DFT results

PBEsol gives tetragonal Mg2PdH4 (I4/mmm, tetragonal) (remark: doubtful: it relaxed to a cell whose proportions differ from the given one's by over 8%) a cell volume V of 124.7 Å³, a number of formula units Z of 2 and a volume per atom of 8.908 Å³.
MACE-MPA-0+D3(BJ) (machine-learned potential) gives AlB2N3 (I-4m2) a cell volume V of 86.85 Å³, a number of atoms in the cell of 12 and a volume per atom of 7.237 Å³.
PBEsol predicts that rocksalt PbTe (Fm-3m, cubic) has a cell volume V (8 atoms) of 267.5 Å³.
r²SCAN+rVV10 predicts that cubic BaAlAc3Te3 (Pm-3m, cubic) has a cell volume V (Z = 1) of 308.9 Å³.
r²SCAN+SOC predicts that rhombohedral Sr2PtPd3 (R-3m, rhombohedral) has a cell volume V (hexagonal axes) of 361.6 Å³ and a number of formula units Z of 3.
revPBE predicts that NaAgSe (P4/nmm) has a cell volume V of 141.5 Å³ and a number of formula units Z of 2.
r2SCAN gives hexagonal CaGaGe (P63/mmc, hexagonal) a cell volume V (12 atoms) of 265.7 Å³.
PET-OMAD-S (machine-learned potential) predicts that tetragonal Li2CdSnS4 (I-42m, tetragonal) has a cell volume V of 355.4 Å³ and a number of formula units Z of 2.
r2SCAN predicts that rhombohedral TaTi2N3 (R32, rhombohedral) has a cell volume V (hexagonal axes) of 181.2 Å³ and a number of formula units Z of 3.
r²SCAN+rVV10 gives CsRbCu2Se2 (P21/m) a cell volume V of 402.4 Å³ and a number of formula units Z of 2.
HSE06 gives monoclinic CsBe2I5 (C2, monoclinic) a cell volume V (16 atoms) of 641.8 Å³.
LDA gives tetragonal TiNbMoAl (P4mm, tetragonal) a cell volume V of 62.53 Å³, a number of formula units Z of 1 and a volume per atom of 15.63 Å³.
PBE predicts that rhombohedral Na3LiBrCl3 (R3m, rhombohedral) has a cell volume V (hexagonal axes) of 698.3 Å³ and a number of formula units Z of 3.
PBEsol predicts that monoclinic ZrTiP2O (C2/m, monoclinic) has a cell volume V (Z = 4) of 331.3 Å³.
r2SCAN predicts that Ag5Cu3 (I4mm) has a cell volume V (Z = 2) of 242.1 Å³.
PBE gives hexagonal ordered Ga0.5Al0.5N (P-6m2, hexagonal) a cell volume V (4 atoms) of 43.62 Å³.
r²SCAN+rVV10 gives monoclinic CsFeZnP2 (P21/c, monoclinic) a cell volume V of 455.8 Å³, a number of atoms in the cell of 20 and a volume per atom of 22.79 Å³.
rVV10 gives tetragonal OF2 (I41/amd, tetragonal) (remark: doubtful: two programs disagree under rVV10) a cell volume V of 376.9 Å³ and a number of formula units Z of 8.
PBEsol predicts that orthorhombic TiNiSi2 (Pmn21, orthorhombic) has a cell volume V (Z = 2) of 101.6 Å³ and a volume per atom of 12.70 Å³.
r²SCANh gives 1T-TiTe2 a cell volume V of 86.91 Å³ and a number of formula units Z of 1.
WC gives HfTi3S7O (Amm2) a cell volume V (24 atoms) of 450.2 Å³.
r2SCAN gives cubic Fe2AlGe (Fm-3m, cubic) a cell volume V (16 atoms) of 187.4 Å³.
r²SCAN+U gives Tl4CaPu3O12 (Im-3m) a cell volume V (40 atoms) of 638.0 Å³.
r²SCAN+rVV10 gives orthorhombic Cu3BS3 (Pnma, orthorhombic) a cell volume V (28 atoms) of 433.4 Å³.
PBE predicts that akimotoite (MgSiO3) has a cell volume V (hexagonal axes, 30 atoms) of 271.3 Å³.
r2SCAN gives tetragonal MgHgSe2 (P-4m2, tetragonal) a cell volume V of 223.0 Å³ and a number of formula units Z of 2.
r2SCAN gives tetragonal Zr2TiSb (I-4, tetragonal) a cell volume V (Z = 8) of 696.3 Å³.
r2SCAN predicts that tetragonal CuHg2GaS4 (I-4, tetragonal) has a cell volume V (Z = 2) of 351.7 Å³.
EAM (force field) predicts that L10 PdPt has a cell volume V of 29.49 Å³, a number of atoms in the cell of 2 and a volume per atom of 14.75 Å³.
r2SCAN gives Na5As2H (R3m) a cell volume V (hexagonal axes, Z = 3) of 534.0 Å³.
EAM (force field) predicts that TaCu (Pm-3m) has a cell volume V (2 atoms) of 29.08 Å³.
r²SCAN+rVV10 predicts that tetragonal BaTl4Pb4 (I4/mmm, tetragonal) has a cell volume V of 568.8 Å³, a number of atoms in the cell of 18 and a volume per atom of 31.60 Å³.